Pd₄Ag₃ in I4/mmm
functional: r2SCAN meta-GGA
distance to the convex hull: 19 meV/atom
cohesive energy (E_coh): 3.62 eV/atom
total density of states (TDOS) at EF: 0.56 per eV per atom
band-structure Sommerfeld coefficient γ_band: 9.31 mJ/(mol K²)
density: 11.22 g/cm³

ordered TiNiIrGa₀.₅Al₀.₅ in P-4m2
functional: r2SCAN meta-GGA
distance to the convex hull: 39 meV/atom
cohesive energy (E_coh): 5.70 eV/atom
total density of states (TDOS) at EF: 0.34 per eV per atom
band-structure Sommerfeld coefficient γ_band: 3.16 mJ/(mol K²)
density: 10.71 g/cm³
DFT+SOC formation energy: -0.772 eV/atom

Y₆As₅F in C2/m
functional: r2SCAN meta-GGA
distance to the convex hull: 91 meV/atom
cohesive energy (E_coh): 5.25 eV/atom
total density of states (TDOS) at EF: 0.29 per eV per atom
band-structure Sommerfeld coefficient γ_band: 8.3 mJ/(mol K²)
density: 5.42 g/cm³

MgZr₂Ag in P4mm
functional: r2SCAN meta-GGA
distance to the convex hull: 8 meV/atom
cohesive energy (E_coh): 4.09 eV/atom
total density of states (TDOS) at EF: 0.54 per eV per atom
band-structure Sommerfeld coefficient γ_band: 5.08 mJ/(mol K²)
density: 6.15 g/cm³

HoMgSn in I4/mmm
functional: r2SCAN meta-GGA
remark: 4f levels left out
distance to the convex hull: 0.0 meV/atom
total density of states (TDOS) at EF: 0.32 per eV per atom
band-structure Sommerfeld coefficient γ_band: 2.25 mJ/(mol K²)
density: 6.79 g/cm³
DFT+SOC formation energy: -0.654 eV/atom

Zr5Al in Cm
functional: r2SCAN meta-GGA
distance to the convex hull: 86 meV/atom
cohesive energy (E_coh): 5.46 eV/atom
total density of states (TDOS) at EF: 0.83 per eV per atom
band-structure Sommerfeld coefficient γ_band: 11.76 mJ/(mol K²)
density: 6.04 g/cm³

ScW4O12 in C2/m
functional: r2SCAN+U
distance to the convex hull: 81 meV/atom
total density of states (TDOS) at EF: 0.10 per eV per atom
band-structure Sommerfeld coefficient γ_band: 3.9 mJ/(mol K²)
density: 7.64 g/cm³
DOS at the Fermi level (SOC included): 0.11 per eV per atom

Y₄Rh₂Ir in R-3m
functional: r2SCAN meta-GGA
distance to the convex hull: 44 meV/atom
cohesive energy (E_coh): 5.72 eV/atom
total density of states (TDOS) at EF: 0.50 per eV per atom
band-structure Sommerfeld coefficient γ_band: 8.26 mJ/(mol K²)
density: 7.93 g/cm³
DFT+SOC formation energy: -0.779 eV/atom